According to r2SCAN+rVV10, HgZnSe2 (space group R3m) has an E_f of -0.50 eV per atom. According to r2SCAN, the Ni2Si/4H-SiC (000-1) metal-semiconductor junction has an interfacial energy σ of 1.91 J/m2. According to r2SCAN, orthorhombic Zn3MgY (space group Cmcm) has an E_f of -0.30 eV per atom. At the r2SCAN+rVV10 level, non-crystalline In–Ge–O (33.9 at.% In, 5.1 at.% Ge and 61 at.% O) (remark: a learned potential made the glass) shows a density ρ of 6.54 g cm⁻³. At the r2SCAN+U level, orthorhombic NiBi2O6 (space group Pnnm) (at 600 K) shows a frequency at which the normalised accumulated lattice thermal conductivity for 100 nm crystallites reaches 50% of 71 cm-1 and a frequency at which the normalised accumulated lattice thermal conductivity for 100 nm crystallites reaches 90% of 139 cm-1. At the r2SCAN with spin–orbit coupling level, holes in orthorhombic Ag3PO4 (space group Pmn2_1) (remark: The undoped crystal's own electrons and holes change the coefficient by 10 μV/K or more up to 10¹⁹ per cm³ at 600 K and up to 10²⁰ at 900 K, and the second set's often at heavier doping and lower temperature too. Those values, of which some even have their sign reversed, hang on the gap, and on giving electrons and holes the same relaxation time. r2SCAN usually makes a gap too narrow. HSE06 gives these bands a gap of 1.85 eV) shows a Seebeck coefficient S at T = 600 K and doping concentration 1e+18 cm⁻³ of 63 μV K⁻¹, a Seebeck coefficient S at T = 600 K and doping concentration 1e+19 cm⁻³ of 600 μV K⁻¹, a Seebeck coefficient S at T = 600 K and doping concentration 1e+20 cm⁻³ of 419 μV K⁻¹ and a Seebeck coefficient S at T = 600 K and doping concentration 1e+21 cm⁻³ of 223 μV K⁻¹. At the vdW-DF-C09 level, orthorhombic Al2Ga2PAs3 (space group Pmm2) shows a calculated band gap of 1.24 eV. At the r2SCAN with spin–orbit coupling level, electrons in orthorhombic SnInAuSe3 (space group Cmcm) (remark: The undoped crystal's own electrons and holes change the coefficient by 10 μV/K or more up to 10¹⁹ per cm³ at 600 K and up to 10¹⁹ at 900 K, and the second set's often at heavier doping and lower temperature too. Those values hang on the gap, and on giving electrons and holes the same relaxation time. r2SCAN usually makes a gap too narrow. HSE06 gives these bands a gap of 0.63 eV) shows a (S²σ/τ)_max at room temperature of 9.5 ×10¹⁰ W/(m K² s), a (S²σ/τ)_max at T = 600 K of 26 ×10¹⁰ W/(m K² s) and a (S²σ/τ)_max at T = 900 K of 41 ×10¹⁰ W/(m K² s). According to r2SCAN, orthorhombic AgHf3N (space group Cmcm) has an abs. cross section per particle volume (small sphere in water, 400–700 nm) of 18 μm²/μm³ and an abs. cross section per particle volume (small sphere in water, 700–1350 nm) of 5.8 μm²/μm³. According to r2SCAN shifted to the HSE06 gap, monoclinic URb2O2F4 (space group C2/m) has a n(0) of 1.58, a clamped-ion dielectric permittivity ε(∞) of 2.48, an index of refraction n for 589 nm light of 1.59, a static electronic birefringence of 0.159, a 589 nm birefringence of 0.165 and an Abbe coefficient of 63. At the r2SCAN level, the (10-3) surface plane of monoclinic NiAg2F6 (space group P2_1/c) shows an E_vac − E_F of 7.04 eV. At the r2SCAN level, the (100) surface plane of L12 Ir3Zr (space group Pm-3m) (top layer 2 Ir, then ZrIr) shows an E_vac − E_F of 5.04 eV.